Ti3AlO (Cmcm, #63) by r2SCAN meta-GGA → formation energy -1.4 eV/atom